Simulation summary

## intermetallic SrCaRh₂Zn in Imm2
r2SCAN results
reflectance at 450 nm: 43 %
reflectance at 550 nm: 48 %
reflectance at 633 nm: 49 %
reflectance at 650 nm: 49 %

## intermetallic CoNiZn₂ in P4/mmm
r2SCAN results
reflectance at 450 nm: 51 %
reflectance at 550 nm: 58 %
reflectance at 633 nm: 64 %
reflectance at 650 nm: 65 %

## intermetallic CaRhAg in Imma
r2SCAN results
reflectance at 450 nm: 56 %
reflectance at 550 nm: 56 %
reflectance at 633 nm: 59 %
reflectance at 650 nm: 60 %

## intermetallic Zr₂Ni₅Ir in Pbam
r2SCAN results
reflectance at 450 nm: 62 %
reflectance at 550 nm: 61 %
reflectance at 633 nm: 62 %
reflectance at 650 nm: 61 %

## CuNiCo4Se8 in F-43m
r2SCAN results
reflectance at 450 nm: 44 %
reflectance at 550 nm: 47 %
reflectance at 633 nm: 49 %
reflectance at 650 nm: 48 %

## Sr2Cu3In in Fmmm
r2SCAN results
reflectance at 450 nm: 52 %
reflectance at 550 nm: 61 %
reflectance at 633 nm: 65 %
reflectance at 650 nm: 66 %

## intermetallic HfZrRh₂ in Amm2
r2SCAN results
reflectance at 450 nm: 50 %
reflectance at 550 nm: 51 %
reflectance at 633 nm: 56 %
reflectance at 650 nm: 56 %

## CsCl-type LaAg in Pm-3m
r2SCAN results
reflectance at 450 nm: 44 %
reflectance at 550 nm: 54 %
reflectance at 633 nm: 50 %
reflectance at 650 nm: 52 %

## intermetallic CaLaGa₂ in Amm2
r2SCAN results
reflectance at 450 nm: 52 %
reflectance at 550 nm: 52 %
reflectance at 633 nm: 50 %
reflectance at 650 nm: 49 %

## intermetallic Sr₅Rh₂Bi in I4/mcm
r2SCAN results
reflectance at 450 nm: 43 %
reflectance at 550 nm: 39 %
reflectance at 633 nm: 40 %
reflectance at 650 nm: 39 %

## intermetallic Mg₄Pd₅Au in P4/mmm
r2SCAN results
reflectance at 450 nm: 54 %
reflectance at 550 nm: 61 %
reflectance at 633 nm: 66 %
reflectance at 650 nm: 66 %

## intermetallic LaNiPtAl in R3m
r2SCAN results
reflectance at 450 nm: 52 %
reflectance at 550 nm: 62 %
reflectance at 633 nm: 62 %
reflectance at 650 nm: 62 %

## intermetallic SrMnBi₂ in I4/mmm
r²SCAN+rVV10 results
reflectance at 450 nm: 39 %
reflectance at 550 nm: 35 %
reflectance at 633 nm: 34 %
reflectance at 650 nm: 35 %

## intermetallic Zr₅Ti in Amm2
r2SCAN results
reflectance at 450 nm: 62 %
reflectance at 550 nm: 63 %
reflectance at 633 nm: 64 %
reflectance at 650 nm: 63 %

## intermetallic Sc₂AuZn in P4/mmm
r2SCAN results
reflectance at 450 nm: 40 %
reflectance at 550 nm: 41 %
reflectance at 633 nm: 48 %
reflectance at 650 nm: 49 %

## BaAgBi2 in P4/nmm
r²SCAN+rVV10 results
reflectance at 450 nm: 33 %
reflectance at 550 nm: 17 %
reflectance at 633 nm: 50 %
reflectance at 650 nm: 56 %

## CaSc2MgAu4 in R-3m
r2SCAN results
reflectance at 450 nm: 43 %
reflectance at 550 nm: 52 %
reflectance at 633 nm: 56 %
reflectance at 650 nm: 55 %

## barium silver arsenide (Ba₃AgAs₄) in Immm
r²SCAN+rVV10 results
reflectance at 450 nm: 32 %
reflectance at 550 nm: 29 %
reflectance at 633 nm: 37 %
reflectance at 650 nm: 38 %

## intermetallic CaMg₅Au₂ in Immm
r2SCAN results
reflectance at 450 nm: 72 %
reflectance at 550 nm: 77 %
reflectance at 633 nm: 77 %
reflectance at 650 nm: 77 %

## intermetallic CaCu₅In₂ in Immm
r2SCAN results
reflectance at 450 nm: 59 %
reflectance at 550 nm: 75 %
reflectance at 633 nm: 78 %
reflectance at 650 nm: 79 %

## intermetallic NbV₂ in Fd3̄m
r2SCAN results
reflectance at 450 nm: 63 %
reflectance at 550 nm: 65 %
reflectance at 633 nm: 65 %
reflectance at 650 nm: 65 %

## thallium mercury sulfide (Tl₈HgS₄) in R3̄m
r²SCAN+rVV10 results
reflectance at 450 nm: 38 %
reflectance at 550 nm: 38 %
reflectance at 633 nm: 41 %
reflectance at 650 nm: 42 %

## LaGa2Al4 in Cmmm
r2SCAN results
reflectance at 450 nm: 68 %
reflectance at 550 nm: 73 %
reflectance at 633 nm: 71 %
reflectance at 650 nm: 70 %

## Cu₂SrSbAs in P4/nmm
r2SCAN results
reflectance at 450 nm: 39 %
reflectance at 550 nm: 30 %
reflectance at 633 nm: 33 %
reflectance at 650 nm: 37 %

## Sr4Pt2Bi5 in P2/m
r²SCAN+rVV10 results
reflectance at 450 nm: 48 %
reflectance at 550 nm: 46 %
reflectance at 633 nm: 47 %
reflectance at 650 nm: 47 %

## bismuth palladium platinum oxide (BiPdPtO₆) in P3̄1c
r2SCAN results
reflectance at 450 nm: 24 %
reflectance at 550 nm: 26 %
reflectance at 633 nm: 28 %
reflectance at 650 nm: 27 %

## titanium niobium sulfide (Ti₃NbS₈) in R3̄m
r²SCAN+rVV10 results
reflectance at 450 nm: 22 %
reflectance at 550 nm: 41 %
reflectance at 633 nm: 45 %
reflectance at 650 nm: 45 %

## intermetallic Y₃AgIn₂ in P3̄m1
r2SCAN results
reflectance at 450 nm: 52 %
reflectance at 550 nm: 52 %
reflectance at 633 nm: 54 %
reflectance at 650 nm: 54 %

## TiHfSbAs in P6₃mc
r2SCAN results
reflectance at 450 nm: 48 %
reflectance at 550 nm: 46 %
reflectance at 633 nm: 47 %
reflectance at 650 nm: 47 %

## intermetallic Y₂MgNi₂ in Cmmm
r2SCAN results
reflectance at 450 nm: 52 %
reflectance at 550 nm: 57 %
reflectance at 633 nm: 57 %
reflectance at 650 nm: 58 %

## intermetallic Hf₂Zn₂In in P4/mbm
r2SCAN results
reflectance at 450 nm: 53 %
reflectance at 550 nm: 52 %
reflectance at 633 nm: 52 %
reflectance at 650 nm: 52 %

## intermetallic MgZrIn₂ in Cmmm
r2SCAN results
reflectance at 450 nm: 59 %
reflectance at 550 nm: 56 %
reflectance at 633 nm: 53 %
reflectance at 650 nm: 53 %